{"formula": "ScMnCoC2", "sg": "I-4m2", "xc": "DFT (r2SCAN)", "ε″ (interband, 0.5 eV)": 25, "ε″ (interband, 0.75 eV)": 29, "ε″ (interband, 1 eV)": 24, "ε″ (interband, 1.25 eV)": 18, "ε″ (interband, 1.5 eV)": 21, "ε″ (interband, 2 eV)": 20}
{"formula": "NbCoGa5", "sg": "P4/mmm", "xc": "DFT (r2SCAN)", "ε″ (interband, 3 eV)": 13, "ε″ (interband, 5 eV)": 15}
{"formula": "YIr2AlB", "sg": "Cmcm", "xc": "DFT (r2SCAN)", "ε″ (interband, 0.5 eV)": 55, "ε″ (interband, 0.75 eV)": 37, "ε″ (interband, 1 eV)": 21, "ε″ (interband, 1.25 eV)": 22, "ε″ (interband, 1.5 eV)": 23, "ε″ (interband, 2 eV)": 16}
{"formula": "CoPd4Pt4", "sg": "I4/mmm", "xc": "DFT (r2SCAN)", "ε″ (interband, 3 eV)": 12, "ε″ (interband, 5 eV)": 4.7}
{"formula": "ZrPdAl5", "sg": "P4/mmm", "xc": "DFT (r2SCAN)", "ε″ (interband, 0.5 eV)": 46, "ε″ (interband, 0.75 eV)": 27, "ε″ (interband, 1 eV)": 18, "ε″ (interband, 1.25 eV)": 18, "ε″ (interband, 1.5 eV)": 16, "ε″ (interband, 2 eV)": 19}
{"formula": "Zr3SnP", "sg": "Cmcm", "xc": "DFT (r2SCAN)", "ε″ (interband, 0.5 eV)": 40, "ε″ (interband, 0.75 eV)": 39, "ε″ (interband, 1 eV)": 33, "ε″ (interband, 1.25 eV)": 25, "ε″ (interband, 1.5 eV)": 22, "ε″ (interband, 2 eV)": 18}
{"formula": "CaMg2Al", "sg": "Cmcm", "xc": "DFT (r2SCAN)", "ε″ (interband, 0.5 eV)": 25, "ε″ (interband, 0.75 eV)": 20, "ε″ (interband, 1 eV)": 27, "ε″ (interband, 1.25 eV)": 48, "ε″ (interband, 1.5 eV)": 46, "ε″ (interband, 2 eV)": 24}
{"formula": "Cu2PdSn", "sg": "Pmmn", "xc": "DFT (r2SCAN)", "ε″ (interband, 3 eV)": 13, "ε″ (interband, 5 eV)": 7.1}
{"formula": "HfPd6In5", "sg": "Cmmm", "xc": "DFT (r2SCAN)", "ε″ (interband, 0.5 eV)": 79, "ε″ (interband, 0.75 eV)": 44, "ε″ (interband, 1 eV)": 36, "ε″ (interband, 1.25 eV)": 23, "ε″ (interband, 1.5 eV)": 22, "ε″ (interband, 2 eV)": 16}
{"formula": "Y3Mg3PdPt2", "sg": "P-62m", "xc": "DFT (r2SCAN)", "ε″ (interband, 3 eV)": 7.5, "ε″ (interband, 5 eV)": 5.2}
{"formula": "AgMg2GeTe4", "sg": "I-42m", "xc": "r2SCAN+rVV10", "ε″ (interband, 3 eV)": 2.9, "ε″ (interband, 5 eV)": 10}
{"formula": "MgRh6Ir", "sg": "Fm-3m", "xc": "DFT (r2SCAN)", "ε″ (interband, 3 eV)": 12, "ε″ (interband, 5 eV)": 4.5}
{"formula": "Y2Ni3AuGe4", "sg": "P-4m2", "xc": "DFT (r2SCAN)", "ε″ (interband, 3 eV)": 11, "ε″ (interband, 5 eV)": 9.7}
{"formula": "LaB2C2", "sg": "I4/mcm", "xc": "DFT (r2SCAN)", "ε″ (interband, 3 eV)": 6.2, "ε″ (interband, 5 eV)": 5.6}
{"formula": "La2YBi3", "sg": "P-3m1", "xc": "r2SCAN+rVV10", "ε″ (interband, 0.5 eV)": 1.1, "ε″ (interband, 0.75 eV)": 7.9, "ε″ (interband, 1 eV)": 13, "ε″ (interband, 1.25 eV)": 15, "ε″ (interband, 1.5 eV)": 12, "ε″ (interband, 2 eV)": 11}
{"formula": "Mg2SnS", "sg": "R-3m", "xc": "DFT (r2SCAN)", "ε″ (interband, 0.5 eV)": 0.00, "ε″ (interband, 0.75 eV)": 0.01, "ε″ (interband, 1 eV)": 0.24, "ε″ (interband, 1.25 eV)": 0.63, "ε″ (interband, 1.5 eV)": 8.2, "ε″ (interband, 2 eV)": 7.8}
{"formula": "Ba2IrZn", "sg": "Amm2", "xc": "DFT (r2SCAN)", "ε″ (interband, 3 eV)": 11, "ε″ (interband, 5 eV)": 4.4}
{"formula": "Mn2Ni9Ga", "sg": "P4/mmm", "xc": "DFT (r2SCAN)", "ε″ (interband, 0.5 eV)": 42, "ε″ (interband, 0.75 eV)": 42, "ε″ (interband, 1 eV)": 35, "ε″ (interband, 1.25 eV)": 32, "ε″ (interband, 1.5 eV)": 25, "ε″ (interband, 2 eV)": 29}
{"formula": "LaYBiTe", "sg": "R3m", "xc": "r2SCAN+rVV10", "ε″ (interband, 3 eV)": 9.1, "ε″ (interband, 5 eV)": 9.0}
{"formula": "Y6Pd2Zn", "sg": "Immm", "xc": "DFT (r2SCAN)", "ε″ (interband, 0.5 eV)": 52, "ε″ (interband, 0.75 eV)": 49, "ε″ (interband, 1 eV)": 40, "ε″ (interband, 1.25 eV)": 32, "ε″ (interband, 1.5 eV)": 24, "ε″ (interband, 2 eV)": 18}
{"formula": "Mg6Pd5Zn", "sg": "Immm", "xc": "DFT (r2SCAN)", "ε″ (interband, 0.5 eV)": 130, "ε″ (interband, 0.75 eV)": 44, "ε″ (interband, 1 eV)": 17, "ε″ (interband, 1.25 eV)": 8.9, "ε″ (interband, 1.5 eV)": 5.5, "ε″ (interband, 2 eV)": 5.9}
{"formula": "CaYSb", "sg": "I4/mmm", "xc": "r2SCAN+rVV10", "ε″ (interband, 0.5 eV)": 15, "ε″ (interband, 0.75 eV)": 12, "ε″ (interband, 1 eV)": 14, "ε″ (interband, 1.25 eV)": 12, "ε″ (interband, 1.5 eV)": 9.0, "ε″ (interband, 2 eV)": 5.6}
{"formula": "Mg4In5Sn", "sg": "P4/mmm", "xc": "DFT (r2SCAN)", "ε″ (interband, 3 eV)": 6.1, "ε″ (interband, 5 eV)": 1.1}
{"formula": "Pd6ZnBi", "sg": "P4/mmm", "xc": "DFT (r2SCAN)", "ε″ (interband, 0.5 eV)": 35, "ε″ (interband, 0.75 eV)": 36, "ε″ (interband, 1 eV)": 41, "ε″ (interband, 1.25 eV)": 44, "ε″ (interband, 1.5 eV)": 46, "ε″ (interband, 2 eV)": 34}
{"formula": "RhIn5", "sg": "I4/mcm", "xc": "DFT (r2SCAN)", "ε″ (interband, 0.5 eV)": 86, "ε″ (interband, 0.75 eV)": 39, "ε″ (interband, 1 eV)": 34, "ε″ (interband, 1.25 eV)": 28, "ε″ (interband, 1.5 eV)": 31, "ε″ (interband, 2 eV)": 36}
{"formula": "Cu3ZrTe4", "sg": "P-43m", "xc": "r2SCAN+rVV10", "ε″ (interband, 3 eV)": 11, "ε″ (interband, 5 eV)": 7.6}
{"formula": "SrLa2MgRu", "sg": "P4/mmm", "xc": "DFT (r2SCAN)", "ε″ (interband, 0.5 eV)": 65, "ε″ (interband, 0.75 eV)": 50, "ε″ (interband, 1 eV)": 33, "ε″ (interband, 1.25 eV)": 26, "ε″ (interband, 1.5 eV)": 20, "ε″ (interband, 2 eV)": 13}
{"formula": "La3Zr", "sg": "I4/mmm", "xc": "DFT (r2SCAN)", "ε″ (interband, 3 eV)": 11, "ε″ (interband, 5 eV)": 3.9}
{"formula": "HfZrZn17", "sg": "R3m", "xc": "DFT (r2SCAN)", "ε″ (interband, 3 eV)": 29, "ε″ (interband, 5 eV)": 6.6}
{"formula": "Ba2Pd6CuP", "sg": "R-3m", "xc": "DFT (r2SCAN)", "ε″ (interband, 3 eV)": 10, "ε″ (interband, 5 eV)": 5.3}
{"formula": "CoAlSi", "sg": "F-43m", "xc": "DFT (r2SCAN)", "ε″ (interband, 0.5 eV)": 46, "ε″ (interband, 0.75 eV)": 25, "ε″ (interband, 1 eV)": 14, "ε″ (interband, 1.25 eV)": 13, "ε″ (interband, 1.5 eV)": 18, "ε″ (interband, 2 eV)": 11}
{"formula": "La2Cu4ZnGe3", "sg": "P-4m2", "xc": "DFT (r2SCAN)", "ε″ (interband, 3 eV)": 12, "ε″ (interband, 5 eV)": 8.3}